crystal, space group, theory, result
Ta4AlW5, P4/mmm, EAM (force field), conventional cell volume (Z = 1) 168.1 Å³
Sc2Ir5BeB2, "P4/mbm, #127", r²SCAN, unit cell volume (20 atoms) 253.6 Å³; volume per atom 12.68 Å³
CsPd6Ir3Te18, "P-31m, #162", r²SCAN+rVV10, unit cell volume 1459 Å³; number of formula units Z 2; volume per atom 26.06 Å³
La2In2Ge2O, "I4/mmm, #139", r²SCAN, unit cell volume (Z = 2) 332.5 Å³; volume per atom 23.75 Å³
wurtzite BN, -, optPBE-vdW, cell volume V (Z = 2) 24.07 Å³
ZrRuCo2C, "P4/mmm, #123", r²SCAN+rVV10, unit-cell volume 59.22 Å³; number of atoms in the cell 5
TaSi3CGe3, "Pmm2, #25", LDA, unit cell volume (Z = 1) 147.5 Å³; volume per atom 18.44 Å³
CsMgBi, P4/nmm, GGA-PBEsol, unit cell volume (Z = 2) 224.3 Å³; volume per atom 37.39 Å³
Hf3Al2B4, "R32, #155", r²SCAN, "unit cell volume (hexagonal axes, Z = 3) 334.8 Å³; volume per atom 12.40 Å³"
KHfAsCl2, P-6m2, GGA-PBE, volume of the unit cell (Z = 1) 153.3 Å³
TaNbAs2P2, Cm, GGA-PBEsol, conventional cell volume 199.6 Å³; number of formula units Z 2
YScPd4Zn2, "R-3m, #166", r²SCAN, volume of the conventional unit cell (hexagonal axes) 408.5 Å³; number of formula units Z 3
Ba2ZrSnO6, "P4/mmm, #123", MACE-MPA-0+D3(BJ) (machine-learned potential), unit cell volume 147.8 Å³; number of atoms in the cell 10
In2AsSe, "P4/mmm, #123", r²SCAN, unit cell volume (Z = 1) 94.92 Å³
Pb2SnZrO6, "Fm-3m, #225", r²SCAN, cell volume V 557.7 Å³; number of atoms in the cell 40; volume per atom 13.94 Å³
Ti2Rh5Ga, "Pbam, #55", r²SCAN, conventional cell volume 223.4 Å³; number of atoms in the cell 16
paraelectric thiourea (CH4N2S), -, rVV10, volume of the unit cell (Z = 4) 337.5 Å³
CoNi3, "P63/mmc, #194", GGA-PBEsol, unit cell volume (8 atoms) 83.30 Å³
HoAu2, "I4/mmm, #139", GGA-PBE, unit-cell volume (Z = 2) 125.8 Å³
Al2Cu, "C2/m, #12", PET-MAD-S 1.6 (machine-learned potential), unit cell volume (12 atoms) 169.4 Å³; volume per atom 14.12 Å³
Y9Al3S2O, "P-3m1, #164", r²SCAN, unit cell volume (15 atoms) 372.2 Å³; volume per atom 24.81 Å³
PtNiGeSi, "Pmm2, #25", r²SCAN, cell volume V 55.60 Å³; number of atoms in the cell 4
PtIn4, "Im-3m, #229", TPSS, unit cell volume (10 atoms) 254.5 Å³
Sr2NiTaO6, I4/m, r²SCAN+U, volume of the conventional unit cell 241.2 Å³; number of atoms in the cell 20